According to DFT-r2SCAN, orthorhombic VMoPt2 (Cmmm) has a density of states at the Fermi energy including spin-orbit interaction of 0.79 per eV per atom.
According to DFT-PBEsol, rhombohedral Hf3Ge3N8 (R-3m) (-1.5% biaxial strain in the (11-20) plane) has a mean atomic volume of 11 A^3/atom.